{"formula": "Ca2Rh4ZnAs3", "sg": "P-4m2", "xc": "r2SCAN", "unscreened plasma energy of free electrons [eV]": 3.68, "least unscreened plasma energy over polarisations [eV]": 3.55, "lowest plasmon [eV]": 15.20, "plasmonic quality −ε1/ε2 at 633 nm": 0.24, "sunlight absorbed by an opaque piece [%]": 42, "daylight through a 10 nm film [%]": 30}
{"formula": "ScHf3Pt4", "sg": "Pm", "xc": "r2SCAN", "unscreened plasma energy of free electrons [eV]": 3.30, "least unscreened plasma energy over polarisations [eV]": 3.15, "lowest plasmon [eV]": 13.51, "sunlight absorbed by an opaque piece [%]": 47, "daylight through a 10 nm film [%]": 26, "width of hyperbolic range [eV]": 0.00}
{"formula": "TaMo5", "sg": "#65", "xc": "r2SCAN", "unscreened plasma energy of free electrons [eV]": 7.06, "least unscreened plasma energy over polarisations [eV]": 6.97, "lowest plasmon [eV]": 11.07, "plasmonic quality −ε1/ε2 at 633 nm": 0.03, "sunlight absorbed by an opaque piece [%]": 34, "daylight through a 10 nm film [%]": 15}
{"formula": "Rh6Ir2Cu", "sg": "#12", "xc": "r2SCAN", "unscreened plasma energy of free electrons [eV]": 4.40, "least unscreened plasma energy over polarisations [eV]": 4.22, "lowest plasmon [eV]": 8.95, "plasmonic quality −ε1/ε2 at 633 nm": 0.99, "sunlight absorbed by an opaque piece [%]": 19, "daylight through a 10 nm film [%]": 10}
{"formula": "Sc2Ru2C3", "sg": "#12", "xc": "r2SCAN", "unscreened plasma energy of free electrons [eV]": 3.72, "least unscreened plasma energy over polarisations [eV]": 2.82, "lowest plasmon [eV]": 17.45, "sunlight absorbed by an opaque piece [%]": 46, "daylight through a 10 nm film [%]": 28, "width of hyperbolic range [eV]": 0.00}
{"formula": "Ta2ZnAl3", "sg": "#194", "xc": "r2SCAN", "unscreened plasma energy of free electrons [eV]": 3.87, "least unscreened plasma energy over polarisations [eV]": 3.59, "lowest plasmon [eV]": 18.87, "sunlight absorbed by an opaque piece [%]": 45, "daylight through a 10 nm film [%]": 22, "width of hyperbolic range [eV]": 0.00}
{"formula": "BaGa2Al2", "sg": "#139", "xc": "r2SCAN", "unscreened plasma energy of free electrons [eV]": 5.01, "least unscreened plasma energy over polarisations [eV]": 3.45, "lowest plasmon [eV]": 11.84, "plasmonic quality −ε1/ε2 at 633 nm": 0.05, "sunlight absorbed by an opaque piece [%]": 38, "daylight through a 10 nm film [%]": 18}
{"formula": "YNi2Al5", "sg": "Immm", "xc": "r2SCAN", "unscreened plasma energy of free electrons [eV]": 5.09, "least unscreened plasma energy over polarisations [eV]": 4.92, "lowest plasmon [eV]": 15.64, "sunlight absorbed by an opaque piece [%]": 41, "daylight through a 10 nm film [%]": 16, "width of hyperbolic range [eV]": 0.00}